DFT results

crystal  symmetry  functional  result
Co2Ni3Pt3  Immm  r²SCAN+SOC  MCA energy 0.44 meV per magnetic atom; magnetocrystalline anisotropy field μ₀H_A 10 T; hardness parameter κ 2.43; theoretical (BH)_max 149 kJ/m³; μ₀M_spin 0.87 T
TiVS2  Pmma  r²SCAN+SOC  MCA energy 0.028 meV per magnetic atom
Co7Ni5  Pmm2  r²SCAN+SOC  MCA energy 0.022 meV per magnetic atom; hardness parameter κ 0.43; theoretical (BH)_max 423 kJ/m³; μ₀M_spin 1.51 T
Ta4FeP  P4/mcc  r²SCAN+SOC  MCA energy -1.1 meV per magnetic atom
LaYCo2Ga2  P-3m1  r²SCAN+SOC  MCA energy 0.10 meV per magnetic atom